DFT results

When TaCu5 (space group Cmmm) is calculated with r2SCAN, the unit cell volume is 152.6 Å³ and the number of atoms in the cell is 12. We ran r2SCAN on LaFeCrO6 (space group P312) and found that its unit cell volume (9 atoms) is 109.2 Å³.